compound & space group & theory & remark & result \\
\hline
MnRh$_{2}$Al$_{8}$ & #71 & DFT-r2SCAN & - & mean Mn spin moment together with the spin it induces in its surroundings 1.99 μB \\
B2 LaCd & - & DFT-r2SCAN & - & mean La spin moment together with the spin it induces in its surroundings 0.44 μB \\
CsBeCrSe3 & Cmcm & r2SCAN+rVV10 & - & mean Cr spin moment together with the spin it induces in its surroundings 3 μB \\
K$_{2}$VBr$_{2}$F$_{4}$ & #69 & r2SCAN+U & - & mean V spin moment together with the spin it induces in its surroundings 1 μB \\
TaCoRhGa & F-43m & DFT-r2SCAN & - & mean Co spin moment together with the spin it induces in its surroundings 1.99 μB \\
YPd$_{2}$F$_{8}$ & #12 & DFT-r2SCAN & - & mean Pd spin moment together with the spin it induces in its surroundings 0.45 μB \\
CaCoF$_{4}$ & #140 & r2SCAN+U & - & mean Co spin moment together with the spin it induces in its surroundings 3 μB \\
ScCoSn & P4/nmm & DFT-r2SCAN & With all its spins parallel, the crystal lies 24 meV per spin above this order in r2SCAN, which is far less than in the model. So its spins don't follow the model, and none of these values can be relied on & mean Co spin moment together with the spin it induces in its surroundings 1.2 μB \\
NiVSe$_{4}$ & #10 & DFT-r2SCAN & - & mean V spin moment together with the spin it induces in its surroundings 1.37 μB \\
CaVSi$_{2}$O$_{6}$ & #15 & r2SCAN+U & - & mean V spin moment together with the spin it induces in its surroundings 3 μB \\
Ag$_{2}$NiGeS$_{4}$ & #1 & DFT-r2SCAN & - & mean Ni spin moment together with the spin it induces in its surroundings 2 μB \\
BaNd$_{2}$CuO$_{5}$ & #127 & r2SCAN+U & - & mean Cu spin moment together with the spin it induces in its surroundings 1 μB \\
VCuSb & #139 & DFT-r2SCAN & The state that began with all its spins parallel has lost its moments, and lies 64 meV per spin above this order in r2SCAN, which is far less than parallel spins do in the model. So its spins don't follow the model, and none of these values can be relied on & mean V spin moment together with the spin it induces in its surroundings 1.45 μB \\
CaMoF$_{5}$ & #15 & r2SCAN+U & - & mean Mo spin moment together with the spin it induces in its surroundings 3 μB \\
Ag$_{2}$NiSnF$_{8}$ & #10 & r2SCAN+U & - & mean Ni spin moment together with the spin it induces in its surroundings 2 μB \\
BaPrMn2O5 & P4/mmm & DFT-r2SCAN & - & mean Mn spin moment together with the spin it induces in its surroundings 4.34 μB \\
Sm2MgIrO6 & P21/c & DFT-r2SCAN & - & mean Ir spin moment together with the spin it induces in its surroundings 1 μB \\
SrFe$_{2}$AsP & #107 & DFT-r2SCAN & - & mean Fe spin moment together with the spin it induces in its surroundings 2.82 μB \\
Ca$_{3}$GdSb$_{3}$ & #9 & r2SCAN+rVV10 & - & mean Gd spin moment together with the spin it induces in its surroundings 7 μB \\
TaCo2Au & P4/mmm & DFT-r2SCAN & The state that began with all its spins parallel has lost its moments, and lies 74 meV per spin above this order in r2SCAN, which is far less than parallel spins do in the model. So its spins don't follow the model, and none of these values can be relied on & mean Co spin moment together with the spin it induces in its surroundings 0.98 μB \\
fairfieldite (Ca$_{2}$Mn(PO$_{4}$)$_{2}$·2H$_{2}$O) & - & r2SCAN+U & - & mean Mn spin moment together with the spin it induces in its surroundings 5 μB \\